1. Y2ScAlN4 (space group #10): SevenNet-l3i5 (machine-learned potential) unit cell volume 99.63 Å³, number of formula units Z 1
2. Al3B5N6Sb2 (space group Pm): r2SCAN+rVV10 unit cell volume 210.3 Å³, number of formula units Z 1, volume per atom 13.15 Å³
3. Zn3WO6 (space group #193): r2SCAN unit cell volume (20 atoms) 216.2 Å³
4. V8CrMn (space group #12): HSE06 unit cell volume 250.8 Å³, number of atoms in the cell 20
5. Sb4Al3PAs6 (space group #160): TM unit cell volume (hexagonal axes) 1204 Å³, number of atoms in the cell 42, volume per atom 28.66 Å³
6. IrPtNi2Si4 (space group #6): SevenNet-l3i5 (machine-learned potential) unit cell volume 109.2 Å³, number of atoms in the cell 8
7. Pb3Zn2SeTe4 (space group #12): r2SCAN unit cell volume (20 atoms) 646.0 Å³
8. MgCdAg2 (space group #225): PET-MAD-S 1.6 (machine-learned potential) unit cell volume 293.2 Å³, number of formula units Z 4, volume per atom 18.33 Å³
9. Mg2SnSiN4 (space group Ama2): HSE06 unit cell volume 388.2 Å³, number of formula units Z 4
10. Ta3Ge4Si2 (space group #5): PBEsol unit cell volume 276.3 Å³, number of atoms in the cell 18
11. Cu2Zn3SiS6 (space group #8): HSE06 unit cell volume (Z = 2) 455.3 Å³
12. CaNi2Si (space group #194): r2SCAN+rVV10 unit cell volume 132.2 Å³, number of formula units Z 2, volume per atom 16.53 Å³
13. NiAsO3 (space group #162): HSE06 unit cell volume 125.4 Å³, number of formula units Z 2, volume per atom 12.54 Å³
14. Gd4O4SeS (space group #12): mBEEF unit cell volume 352.1 Å³, number of atoms in the cell 20, volume per atom 17.60 Å³
15. Gd3CuAg2O6 (space group #12): PBEsol unit cell volume 395.1 Å³, number of atoms in the cell 24, volume per atom 16.46 Å³
16. SrNdBi6 (space group Fm-3m): r2SCAN+rVV10 unit cell volume (32 atoms) 989.8 Å³, volume per atom 30.93 Å³